First-principles data

As4 Mo1 Ta3 [C2]
functional: PET-OMAD-S (machine-learned potential)
volume of the unit cell (16 atoms): 268.1 Å³
volume per atom: 16.75 Å³

GaSc2N3 [P3m1]
functional: CHGNet 0.3.0+D3(BJ) (machine-learned potential)
unit cell volume (Z = 1): 79.98 Å³